compound  space group  theory  remark  longitudinal sound speed in the polycrystalline material [km s⁻¹]  isotropic aggregate V$_{S}$ [km s⁻¹]  θ$_{D}$^el [K]
Ca$_{3}$YSc$_{2}$Pt$_{6}$ intermetallic  C2  PBEsol  -  3.603  1.758  214.8
Sr$_{2}$CuPdCl$_{8}$ (strontium copper palladium chloride)  Fmmm  HSEsol  not the ground state  4.103  2.022  233.0
magnesium selenate  Pmn2$_{1}$  PBEsol  -  5.641  3.212  466.5
CrMn$_{2}$Ni intermetallic  Fm-3m  r2SCAN  doubtful: the cell is unstable against strain in DFT  5.683  2.927  404.3
CsPN$_{2}$  Fd-3m  PET-OMat-S (machine-learned potential)  -  7.560  4.537  617.1
K$_{2}$AuI (potassium gold iodide)  Fm-3m  SevenNet-l3i5 (machine-learned potential)  -  2.166  0.924  92.33
MnGa12  Im-3  SevenNet-l3i5 (machine-learned potential)  -  3.037  1.052  136.7
LiZnN  F-43m  PET-OMat-S+D3(BJ) (machine-learned potential)  -  7.021  4.267  662.3
Au$_{3}$TaTe$_{4}$ (gold tantalum telluride)  P-43m  PET-OMAD-S (machine-learned potential)  -  2.228  1.265  133.9
RuPtP (ruthenium platinum phosphide)  F-43m  PET-OMat-S (machine-learned potential)  -  5.295  2.676  364.9